First-principles data

DFT (r2SCAN) gives monoclinic Li5AuO4 in C2/m a ∂E_g/∂p of 20.8 meV/GPa, a calculated volume deformation potential of the band gap a_V of -1.73 eV, a calculated slope of the minimum direct gap vs. ln(V/V_0) of -1.73 eV and a K of 83.2 GPa.
DFT (r2SCAN) gives rhombohedral Ra2BiNbO6 in R-3 a ∂E_g/∂p of -25.1 meV/GPa, a calculated volume deformation potential of the band gap a_V of 3.33 eV, a calculated slope of the minimum direct gap vs. ln(V/V_0) of 3.29 eV and a K of 133 GPa.
DFT (r2SCAN) gives tetragonal Ca2SeS in P4/nmm a ∂E_g/∂p of -43.9 meV/GPa, a calculated volume deformation potential of the band gap a_V of 2.46 eV, a calculated slope of the minimum direct gap vs. ln(V/V_0) of 2.46 eV and a K of 56.0 GPa.
DFT (r2SCAN) gives zinc-blende ZnS in F-43m a ∂E_g/∂p of 58.7 meV/GPa, a calculated volume deformation potential of the band gap a_V of -4.61 eV, a calculated slope of the minimum direct gap vs. ln(V/V_0) of -4.61 eV and a K of 78.6 GPa. As measured, it has a pressure slope of the gap of 67.2 meV/GPa (zinc-blende, 298 K, direct gap, linear coefficient of quadratic fit, optical absorption) and a bulk modulus of 76.37 GPa (zincblende).
DFT (r2SCAN) gives SrCoN3 in C2/m a ∂E_g/∂p of -28.0 meV/GPa, a calculated volume deformation potential of the band gap a_V of 1.36 eV, a calculated slope of the minimum direct gap vs. ln(V/V_0) of 1.49 eV, a log-log slope of magnetic moment versus volume of 1.10 and a K of 48.5 GPa.
r²SCAN+U gives Mg5NiO6 in C2/m a ∂E_g/∂p of 9.7 meV/GPa, a calculated volume deformation potential of the band gap a_V of -1.68 eV, a calculated slope of the minimum direct gap vs. ln(V/V_0) of -1.76 eV, a log-log slope of magnetic moment versus volume of -0.01 and a K of 174 GPa.
r²SCAN+rVV10 gives triclinic C6H7CdI2NO in P-1 a ∂E_g/∂p of -82.8 meV/GPa, a calculated volume deformation potential of the band gap a_V of 0.90 eV, a calculated slope of the minimum direct gap vs. ln(V/V_0) of 0.64 eV and a K of 10.9 GPa.
DFT (r2SCAN) gives monoclinic BaHfGeO5 in C2/c a ∂E_g/∂p of 35.6 meV/GPa, a calculated volume deformation potential of the band gap a_V of -4.01 eV, a calculated slope of the minimum direct gap vs. ln(V/V_0) of -3.36 eV and a K of 113 GPa.
DFT (r2SCAN) predicts that cubic Ac2Sn2O7 in Fd-3m has a ∂E_g/∂p of 55.2 meV/GPa, a calculated volume deformation potential of the band gap a_V of -9.01 eV, a calculated slope of the minimum direct gap vs. ln(V/V_0) of -9.01 eV and a K of 163 GPa.
DFT (r2SCAN) gives orthorhombic sodium iodate in Pnma a ∂E_g/∂p of -24.3 meV/GPa, a calculated volume deformation potential of the band gap a_V of 0.81 eV, a calculated slope of the minimum direct gap vs. ln(V/V_0) of 0.91 eV and a K of 33.3 GPa.
DFT (r2SCAN) gives cubic Na8TiP4 in Fd-3m a ∂E_g/∂p of 36.2 meV/GPa, a calculated volume deformation potential of the band gap a_V of -1.10 eV and a K of 30.3 GPa.
r²SCAN+U gives monoclinic CuZnCoF6 in C2/c a ∂E_g/∂p of -29.8 meV/GPa, a calculated volume deformation potential of the band gap a_V of 2.57 eV, a calculated slope of the minimum direct gap vs. ln(V/V_0) of 2.58 eV, a log-log slope of magnetic moment versus volume of 0.04 and a K of 86.3 GPa.